Simulation summary

Q: What does DFT (PBE) give for Ag2S4SiZn (Pc, #7)?
A: The volume is 21.4 Å³/atom.

Task: estimate the DFT (PBEsol) result for LaLuPbS4 (Pnma, #62).
Answer: static dielectric constant 24.4

Task: estimate the r2SCAN meta-GGA result for H3Y (P6_3, #173).
Answer: computed band gap 0.83 eV
As measured, H3Y (hexagonal, P-3c1) has a band gap of 2.6 eV.

Task: estimate the DFT (PBEsol) result for AuInSeTe (Pbam, #55).
Answer: density 7.55 g/cm³

Task: estimate the PBEsol+SOC result for AlBPSb (P3m1) (+1.6% uniaxial strain along [0001]).
Answer: computed band gap 0.39 eV

Q: What does r2SCAN+D4 give for HLaO2 (P6_3mc, #186)?
A: The volume is 12.4 Å³/atom.

Task: estimate the GW (G0W0@PBE) result for HAlO2 (Pmn21) (-1.5% biaxial strain in the (001) plane).
Answer: computed smallest direct gap 9.182 eV

Q: What does DFT (PBEsol) give for ordered Cd0.5Zn0.5S (R3m, #160)?
A: The bulk modulus is 68 GPa.

Q: What does HSE06 hybrid DFT give for hexagonal Ge2Sb2Te5 (P-3m1)?
A: The computed smallest direct gap is 0.645 eV.
When it is measured, the optical gap is 0.5 eV (hexagonal).

Q: What does PBE+U give for Ta3VO10 (Pm) (at 9 GPa)?
A: The computed smallest direct gap is 2.117 eV.

Q: What does DFT (PBEsol) give for AlTa (P4/mmm, #123)?
A: The computed band gap is 0.00 eV.
Experimentally, AlTa (phase not stated) has a band gap of 0 eV (metallic, no gap).

Q: What does PBE0 give for AsF6Na (R-3, #148)?
A: The volume is 15.5 Å³/atom.